Simulation summary

formula & symmetry & case & method & result \\
\hline
Ti3GaN & Pm-3m & - & r2SCAN meta-GGA & first-neighbor distance r(Ti–N) 2.05 Å; first-neighbor distance r(Ti–Ga) 2.89 Å \\
Ge$_2$MnTe$_4$ & R$\bar{3}$m & +1.5% biaxial strain parallel to (0001) & r2SCAN+rVV10 & DOS near E$_F$ (about ±0.2 eV) 0.417 states/eV per atom; spin polarisation near the Fermi level 57.95 %; maximum atom-resolved spin moment 3.922 μ_B; average in-plane stress (tensile positive) 1.360 GPa \\